Simulation summary

[r²SCAN] Hf3SiN in Cmcm, No. 63: shear modulus = 111 GPa, E-modulus = 277 GPa, Poisson's ratio = 0.25, D_calc = 12.1 g/cm^3, bulk modulus = 185 GPa, universal anisotropy factor AU = 0.48
[r²SCAN] AgSbO3 in Pn-3, No. 201: shear modulus = 37 GPa, E-modulus = 98 GPa
[r²SCAN] GaV4Ti in Cmmm, No. 65: shear modulus = 67.5 GPa, E-modulus = 172 GPa, Poisson's ratio = 0.27, D_calc = 6.12 g/cm^3, bulk modulus = 125 GPa, universal anisotropy factor AU = 0.21
[r2SCAN+rVV10] LaTlSe2 in Fd-3m, No. 227: shear modulus = 22 GPa, E-modulus = 56 GPa